First-principles data

According to DFT (r2SCAN), tetragonal KTi₃ON₃ (P4/nmm, #129) has a cell volume V of 203.2 Å³ and a number of atoms in the cell of 16.

At the r²SCAN+rVV10 level, LaTh3N4 (Cmmm) shows a cell volume of 278.7 Å³ and a number of formula units Z of 2.

At the DFT (PBEsol) level, BaMg2N2 (P-3m1) shows a volume of the unit cell of 77.53 Å³ and a number of formula units Z of 1.

At the SCAN+rVV10 level, rhombohedral Al₂PAs (R3̄m, #166) shows a conventional cell volume (hexagonal axes) of 533.8 Å³, a number of formula units Z of 6 and a volume per atom of 22.24 Å³.

According to DFT (r2SCAN), hexagonal Zr₆MnBi₂ (P6̄2m, #189) has a unit cell volume of 204.1 Å³, a number of formula units Z of 1 and a volume per atom of 22.68 Å³.

At the r²SCAN+U level, BeMnF6 (Imm2) shows a cell volume (16 atoms) of 204.2 Å³.

According to DFT (r2SCAN), vacancy-ordered double perovskite Cs₂TeCl₆ (Fm3̄m, #225) has a unit-cell volume of 1176 Å³, a number of atoms in the cell of 36 and a volume per atom of 32.66 Å³.

According to HISS+SOC, trigonal BaPbSO₆ (P312, #149) has a volume of the unit cell of 127.9 Å³ and a number of formula units Z of 1.

According to r²SCAN+rVV10, monoclinic P₂Se₇ (P2₁/c, #14) has a volume of the unit cell of 1009 Å³ and a number of formula units Z of 4.

At the r²SCAN+rVV10 level, rhombohedral HoFeI (R3̄m, #166) shows a volume of the unit cell (hexagonal axes, Z = 6) of 467.1 Å³.

At the DFT (PBEsol) level, orthorhombic InAlPSb (Pmm2, #25) shows a unit cell volume (4 atoms) of 107.9 Å³.

At the DFT (r2SCAN) level, tetragonal Mg₄GaPb (P4/mmm, #123) shows a unit cell volume (Z = 1) of 146.3 Å³ and a volume per atom of 24.38 Å³.

According to r²SCAN+rVV10, orthorhombic GeBrCl (Pnma, #62) has a conventional cell volume of 337.0 Å³ and a number of atoms in the cell of 12.

According to hybrid DFT (HSE06), SrBi2Ta2O9 (I4/mmm) has a volume of the unit cell (Z = 2) of 375.8 Å³ and a volume per atom of 13.42 Å³.

According to DFT (PBE), rhombohedral RhPt (R3̄m, #166) has a unit cell volume (hexagonal axes, Z = 3) of 88.89 Å³.

According to PET-MAD-S 1.6 (machine-learned potential), trigonal Ga₃NAs₂ (P3m1, #156) has a volume of the conventional unit cell (Z = 1) of 112.8 Å³.

At the r²SCAN-L level, tetragonal TiZr₂Si₂ (P4/mbm, #127) shows a unit cell volume (Z = 2) of 176.4 Å³.

According to DFT-LDA, cubic TlCaCl₃ (Pm3̄m, #221) has a unit cell volume of 138.9 Å³, a number of atoms in the cell of 5 and a volume per atom of 27.78 Å³.

At the DFT (r2SCAN) level, rhombohedral TaIrNiAl (R3m, #160) shows a cell volume V (hexagonal axes, Z = 3) of 171.7 Å³.

According to PET-OMat-S (machine-learned potential), ZrSe2 (Fm-3m) has a cell volume V (Z = 4) of 288.2 Å³.

At the DFT (PBEsol) level, InAlN2 (R3m) shows a cell volume V (hexagonal axes) of 154.7 Å³, a number of formula units Z of 3 and a volume per atom of 12.89 Å³.

At the r²SCAN+rVV10 level, tetragonal Ta₂V₂WMn (P4mm, #99) shows a unit cell volume (Z = 1) of 87.99 Å³ and a volume per atom of 14.66 Å³.

According to PET-MAD (a learned potential that was trained on r²SCAN), at its own relaxed structure and not DFT's, monoclinic RhSi (P2₁/c, #14) has a unit-cell volume of 106.1 Å³ and a number of formula units Z of 4.

At the DFT (PBE) level, hexagonal WGe (P6̄m2, #187) shows a unit-cell volume (2 atoms) of 32.25 Å³.